Simulation summary

At the r²SCAN+rVV10 with HSE06 band edges level, Ti3Se4(10-10) deposited on TiPtGe(110) (remark: this method failed a lab check: a barrier's change between two metals on one substrate) shows an electron barrier of 0.965 eV and a hole barrier of 0.539 eV. According to r²SCAN+rVV10 with HSE06 band edges, monolayer zirconium nitride chloride on an aluminum(110) electrode (remark: this method failed a lab check: a barrier's change between two contacts, against spectra) has an electron barrier of 0.159 eV and a hole barrier of 2.723 eV. According to r²SCAN+rVV10 with HSE06 band edges, Cmmm Nb5B6(010) on I41/amd LuVO4(110) (remark: this method failed a lab check: a barrier's change between two metals on one substrate) has an electron barrier of 0.484 eV and a hole barrier of 3.94 eV. At the r²SCAN with HSE06 band edges level, a nickel germanide/gallium phosphide (110) Schottky junction (remark: this method failed a lab check: a barrier's change between two contacts on one III–V crystal; this method failed a lab check: a barrier's change between two nitrides or other such compounds on Si or Ge) shows an electron barrier of 1.31 eV and a hole barrier of 0.92 eV. At the r²SCAN with HSE06 band edges level, a ScRu/zinc oxide (0001) Schottky junction (remark: this method failed its lab check) shows an electron barrier of -0.79 eV and a hole barrier of 3.29 eV. According to r²SCAN+rVV10 with HSE06 band edges, copper(001) on a scheelite-type YLF(112) substrate has an electron barrier of 3.94 eV. According to r²SCAN with HSE06 band edges, a calcium/H-terminated diamond(111) Schottky junction (remark: this method failed its lab check) has an electron barrier of 3.79 eV and a hole barrier of 1.51 eV. At the r²SCAN+rVV10 with HSE06 band edges level, P63/mmc Ti(10-10) on P212121 Ag2SiO3(011) (remark: this method failed a lab check: a barrier's change between two metals on one substrate) shows an electron barrier of 0.384 eV and a hole barrier of 1.64 eV. At the r²SCAN+rVV10 with HSE06 band edges level, I4/mmm In(101) on F-43m CdSe(110) (remark: this method failed a lab check: a barrier's change between two metals on one substrate) shows an electron barrier of 0.0835 eV and a hole barrier of 1.31 eV. At the r²SCAN+rVV10 with HSE06 band edges level, HfMo2(111) deposited on magnesium germanide (111) (remark: this method failed a lab check: a barrier's change between two metals on one substrate) shows an electron barrier of -0.01 eV and a hole barrier of 0.43 eV. According to r²SCAN with HSE06 band edges, a V3B2/zinc telluride (001) Schottky junction (remark: this method failed its lab check) has an electron barrier of 1.21 eV and a hole barrier of 0.75 eV. According to r²SCAN with hybrid band edges, 4H-SiC with an a-Si0.5Zr0.5O1.71N0.19 overlayer (remark: a learned potential made the glass; this method failed a lab check: barrier for electrons) has an electron barrier of 1.308 eV.